Simulation summary

crystal  symmetry  theory  result
Zn2BeSe3  Imm2  a calculation of effective masses (r²SCAN on HSE06's structure, without spin-orbit coupling)  hole mass in the lightest direction 0.24 mₑ; hole mass in the heaviest direction 3.41 mₑ; holes' distance to the next band at their edge 0.12 eV; electrons' least distance to the next band, among the states near their edge 1.44 eV; holes' least distance to the next band, among the states near their edge 0.03 eV
TlF  Pbcm  a calculation of effective masses (r²SCAN on HSE06's structure, without spin-orbit coupling)  hole mass in the lightest direction 2.85 mₑ; hole mass in the heaviest direction 3.71 mₑ; holes' distance to the next band at their edge 0.20 eV; electrons' least distance to the next band, among the states near their edge 0.00 eV; holes' least distance to the next band, among the states near their edge 0.00 eV; mean mass of the heavier carrier in r2SCAN 3.19 mₑ
Mg2GaSbO6  R3  a calculation of effective masses (r²SCAN on HSE06's structure, without spin-orbit coupling)  hole mass in the lightest direction 3.04 mₑ; hole mass in the heaviest direction 3.74 mₑ; holes' distance to the next band at their edge 0.17 eV; electrons' least distance to the next band, among the states near their edge 4.40 eV; holes' least distance to the next band, among the states near their edge 0.03 eV
WMo2Te6  R3m  a calculation of effective masses (r²SCAN on HSE06+D3's structure, without spin-orbit coupling)  hole mass in the lightest direction 1.44 mₑ; holes' distance to the next band at their edge 0.21 eV; electrons' least distance to the next band, among the states near their edge 0.28 eV; holes' least distance to the next band, among the states near their edge 0.09 eV